Simulation summary

Formula  Symmetry  Case  Method  Remark  Result
TiMn<sub>2</sub> Laves phase(10-10)  -  -  r²SCAN  -  work function 4.07 eV
B2 CoSi  -  biaxially strained by -0.75% in the (001) plane  HSE06  -  calculated band gap 0.00 eV
TiGe<sub>2</sub>  P6<sub>2</sub>22, hexagonal  -  r²SCAN  -  vibrational free energy (50 K) 33 meV/atom; vibrational free energy (100 K) 31 meV/atom; vibrational free energy (200 K) 14 meV/atom; vibrational free energy (298 K) -12 meV/atom; vibrational free energy (600 K) -138 meV/atom; vibrational free energy (1000 K) -363 meV/atom
wurtzite-stannite Cu<sub>2</sub>ZnSnS<sub>4</sub>  -  at 8 GPa  HSE06  -  calculated band gap 1.64 eV
Rb<sub>3</sub>Tl<sub>3</sub>PbO<sub>8</sub>  R-3m, rhombohedral  -  r²SCAN  -  electron density of states mass 0.35 m_e; effective density of conduction states at 300 K 5.2e+18 per cm³; distance to the next conduction band 2.30 eV; hole mass 2.9 m_e; hole density of states mass 4.7 m_e; effective density of valence states at 300 K 2.6e+20 per cm³
cubic Ba<sub>2</sub>MgWO<sub>6</sub>(110) grown on orthorhombic MgB<sub>7</sub>(010)  -  -  r2SCAN+rVV10  -  work of separation 1.94 J/m²; shortest distance across 1.47 Å; interface dipole -0.59 eV
Cs<sub>3</sub>BO<sub>3</sub>  Pbam, orthorhombic  -  r²SCAN  -  mean Bader basin volume (Cs) 34.1 Å³; mean Bader basin volume (B) 1.9 Å³; mean Bader basin volume (O) 18.1 Å³
Pr<sub>2</sub>NiZrO<sub>6</sub>  P2<sub>1</sub>/c, monoclinic  -  r2SCAN+U  -  largest spin moment within a sphere without 4f moments 1.71 μB; best other order less best altermagnet -3.2 meV per magnetic atom
Cu<sub>2</sub>CdMnS<sub>4</sub>  I-42m, tetragonal  -  r²SCAN  -  plasma frequency 2.18 eV; rms Fermi velocity 3.20 ×10⁵ m/s; resistivity times mean free path 37.8 ×10⁻¹⁶ Ω m²; lowest plasma frequency 2.04 eV; highest plasma frequency 2.45 eV; resistivity times mean free path along best axis 31.4 ×10⁻¹⁶ Ω m²
P4/nmm BiOF(001) on C2/c BiVO4(010)  -  -  r2SCAN+rVV10 with HSE06 band edges  -  valence offset (film less substrate) -0.0792 eV; conduction offset (film less substrate) 0.985 eV
Hf<sub>4</sub>NbSn<sub>3</sub>  I4/mcm, tetragonal  -  r²SCAN  -  unscreened plasma energy of free electrons 2.61 eV; least unscreened plasma energy over polarisations 1.95 eV; lowest plasmon 17.35 eV; sunlight absorbed by an opaque piece 49 %; daylight through a 10 nm film 29 %; width of hyperbolic range 0.00 eV
CsNaTe  P4/nmm, tetragonal  fluorine on the tellurium site  r2SCAN+rVV10 with HSE06 band edges  -  transition level above valence band (+1/0) 2.10 eV; transition level below conduction band (+1/0) 0.80 eV
Mg<sub>2</sub>Al<sub>2</sub>Se<sub>5</sub>  P-3m1, trigonal  -  r2SCAN+rVV10  without LO-TO splitting  top optical phonon 480 cm⁻¹
P21/m Ta2Se3(10-1) on Fm-3m Cu(110)  -  -  r2SCAN+rVV10  -  work of separation 1.27 J/m²; shortest distance across 2.37 Å; contact potential -0.00253 eV
Gd<sub>2</sub>O<sub>2</sub>Se  P6<sub>3</sub>/mmc, hexagonal  -  r2SCAN shifted to the HSE06 gap  -  refractive index at long wavelengths 2.27; electronic permittivity 5.15; refractive index at 589 nm 2.35; birefringence at long wavelengths 0.050; birefringence at 589 nm 0.054; Abbe number 22
zinc blende MgTe  -  holes  PBEsol on HSE06 bands + spin-orbit coupling  -  drift mobility at 300 K 36 cm²/(V s); weighted mobility at 300 K 64 cm²/(V s); diffusion coefficient at 300 K 0.93 cm²/s; momentum relaxation time at 300 K 19 fs; acoustic branches share of resistance to nearest 5 percent 15; conductivity mass at 300 K 0.93 m_e